Computed values

formula	symmetry	functional	largest atomic moment [μB]	magnetisation [T]	lead of parallel spins over the best other order [meV per magnetic atom]
orthorhombic KFe2OF5	Immm	r2SCAN+U	3.82	0.00	-241
monoclinic TlFeCl4	Cm	r2SCAN+U+rVV10	3.96	0.00	-135